ReCoNi4 (space group P-6, no. 174) was studied in DFT-r2SCAN, where its volume of the conventional unit cell (Z = 1) equals 66.84 Å³ and its volume per atom equals 11.14 Å³.
Within DFT-r2SCAN, CaNi4Sn (space group F-43m, no. 216) is found to have a volume of the conventional unit cell of 339.6 Å³ and a number of atoms in the cell of 24.